formula  symmetry  case  functional  remark  result
vanadium tin platinum telluride (VSn2PtTe8)  P-3m1  -  PBEsol+DMFT  doubtful: the cells may be in different spin or electronic states, so their differences needn't come from the stated change  largest screened d-shell local moment in the paramagnetic phase 3.113 Bohr magnetons; instantaneous d-shell moment (maximum over sites) 3.370 Bohr magnetons
VMnAl2 intermetallic  P4/mmm  -3% biaxial strain in the (001) plane  PBEsol+DMFT  -  largest screened d-shell local moment in the paramagnetic phase 2.343 Bohr magnetons; instantaneous d-shell moment (maximum over sites) 2.805 Bohr magnetons
CrBiTe2  R-3m  at 1.5 GPa  PBEsol+DMFT  -  largest screened d-shell local moment in the paramagnetic phase 3.073 Bohr magnetons; instantaneous d-shell moment (maximum over sites) 3.333 Bohr magnetons
molybdenum cobalt phosphide (Mo4CoP)  I422  on the lattice of Ta4CoP  PBEsol+DMFT  -  largest screened d-shell local moment in the paramagnetic phase 0.278 Bohr magnetons; instantaneous d-shell moment (maximum over sites) 1.806 Bohr magnetons; mass enhancement m*/m 1.250
B2 VRu  Pm-3m  Mn substituting for V, 6.25% Mn  PBEsol+DMFT  -  largest screened d-shell local moment in the paramagnetic phase 3.629 Bohr magnetons; instantaneous d-shell moment (maximum over sites) 3.783 Bohr magnetons
bismuth nickel fluoride (BiNiF6)  R-3  substitutional Mn on the Ni site (Mn_Ni), 1 in 4  PBEsol+DMFT  -  largest screened d-shell local moment in the paramagnetic phase 2.954 Bohr magnetons; instantaneous d-shell moment (maximum over sites) 3.075 Bohr magnetons
nickel nitride (Ni4N)  Pm-3m  -2.4% biaxial strain in the (001) plane  PBEsol+DMFT  -  largest screened d-shell local moment in the paramagnetic phase 0.777 Bohr magnetons; instantaneous d-shell moment (maximum over sites) 1.066 Bohr magnetons
MoPb2 intermetallic  I4/mcm  -  PBEsol+DMFT  -  largest screened d-shell local moment in the paramagnetic phase 0.214 Bohr magnetons; instantaneous d-shell moment (maximum over sites) 1.800 Bohr magnetons; mass enhancement m*/m 1.169
FeMnCo2Pd8 intermetallic  P-31m  -  PBEsol+DMFT  -  largest screened d-shell local moment in the paramagnetic phase 4.094 Bohr magnetons; instantaneous d-shell moment (maximum over sites) 4.172 Bohr magnetons